{"formula": "SnCdCu2S2Se2", "sg": "C2, #5", "case": "(001) plane strained biaxially by +1.5%", "xc": "PBEsol", "lowest optical phonon at the zone centre (negative if imaginary) [cm⁻¹]": 52.89}
{"formula": "AgAlSe2 (silver aluminum selenide)", "sg": "R-3m, #166", "xc": "LDA", "lowest optical phonon at the zone centre (negative if imaginary) [cm⁻¹]": 69.67}
{"formula": "SnSi2Ge3", "sg": "Cm, #8", "xc": "PBEsol", "lowest optical phonon at the zone centre (negative if imaginary) [cm⁻¹]": 60.35}
{"formula": "D019 GaTi3", "xc": "PET-OMat-S (machine-learned potential)", "lowest optical phonon at the zone centre (negative if imaginary) [cm⁻¹]": 82.53}
{"formula": "La4Si3GeO14", "sg": "Pm, #6", "case": "using the Y4Si3GeO14 cell parameters", "xc": "r²SCAN", "lowest optical phonon at the zone centre (negative if imaginary) [cm⁻¹]": 33.71, "mean electronic relative permittivity": 3.357, "long-wavelength refractive index (mean over directions)": 1.832}
{"formula": "Ba-Au-Sn compound Ba2Au2Sn", "sg": "Immm, #71", "case": "(100) plane strained biaxially by -3%", "xc": "r²SCAN", "lowest optical phonon at the zone centre (negative if imaginary) [cm⁻¹]": 51.85}
{"formula": "Mg4Hg2SeTe5", "sg": "P3m1, #156", "xc": "r²SCAN", "lowest optical phonon at the zone centre (negative if imaginary) [cm⁻¹]": 15.91}
{"formula": "B2 ScAg", "sg": "Pm-3m, #221", "case": "+1% (001) biaxial strain, out-of-plane dimension fixed", "xc": "PBEsol", "lowest optical phonon at the zone centre (negative if imaginary) [cm⁻¹]": 172.4}
{"formula": "BaNiO3 (barium nickel oxide)", "sg": "P6_3mc, #186", "case": "(0001) plane strained biaxially by +2%", "xc": "r²SCAN", "remark": "doubtful", "lowest optical phonon at the zone centre (negative if imaginary) [cm⁻¹]": 20.68, "mean electronic relative permittivity": 5.417, "long-wavelength refractive index (mean over directions)": 2.327}
{"formula": "Ba-Ca-Zn-Bi compound BaCaZnBi2", "sg": "Cmc2_1, #36", "case": "(001) plane strained biaxially by +0.5%", "xc": "r²SCAN", "lowest optical phonon at the zone centre (negative if imaginary) [cm⁻¹]": 42.40}
{"formula": "Sc-Pd-Cu compound ScPd2Cu", "sg": "I4/mmm, #139", "xc": "PET-OMat-S (machine-learned potential)", "lowest optical phonon at the zone centre (negative if imaginary) [cm⁻¹]": 118.7}
{"formula": "SiC", "sg": "P3m1, #156", "case": "+3% [11-20] uniaxial strain, lateral dimensions fixed", "xc": "PBEsol", "lowest optical phonon at the zone centre (negative if imaginary) [cm⁻¹]": 161.2}
{"formula": "Mg2CaSb2O8", "sg": "P-3, #147", "xc": "r²SCAN", "remark": "doubtful: two programs disagree under PBEsol", "lowest optical phonon at the zone centre (negative if imaginary) [cm⁻¹]": 60.20}
{"formula": "Au-Ag-In compound Au3Ag2In", "sg": "P-6m2, #187", "xc": "PET-OMat-S (machine-learned potential)", "lowest optical phonon at the zone centre (negative if imaginary) [cm⁻¹]": 32.21}
{"formula": "Ti-Zn-Pb compound TiZnPb2", "sg": "P4/mmm, #123", "xc": "PBEsol", "lowest optical phonon at the zone centre (negative if imaginary) [cm⁻¹]": -35.85}
{"formula": "Mg2GeSiN4", "sg": "I-4, #82", "xc": "PBEsol", "lowest optical phonon at the zone centre (negative if imaginary) [cm⁻¹]": 264.3, "mean electronic relative permittivity": 4.817, "long-wavelength refractive index (mean over directions)": 2.195, "birefringence (extraordinary less ordinary index)": 0.082}